Calculated properties

r2SCAN+rVV10 run on RbCoTiTe3 in P21/m finished: unit cell volume (12 atoms) = 350.8 Å³, volume per atom = 29.23 Å³
r2SCAN run on Sc2ZrNi4Si4 in No. 71 finished: unit cell volume (Z = 2) = 308.7 Å³